formula	space group	theory	unit cell volume (Z = 2) [Å³]
KNaCd2BiSb	Cm, no. 8	r2SCAN	369.4